| compound | symmetry | method | result |
|---|---|---|---|
| rubidium nickel tin oxide (RbNiSnO4) | C2/m | r2SCAN | cell volume (28 atoms) 425.6 Å³; volume per atom 15.20 Å³ |
| RaSiF6 | R-3m | HSE06 | cell volume (hexagonal axes, Z = 3) 338.9 Å³ |